Calculated properties

Q: What does r²SCAN+D4 give for scandium thiophosphate (space group P4/nbm)?
A: The cell volume V (Z = 2) is 250.9 Å³.

Task: estimate the PBEsol result for Cu4SiP10 (space group R3m).
Answer: volume of the conventional unit cell (hexagonal axes, 45 atoms) 732.7 Å³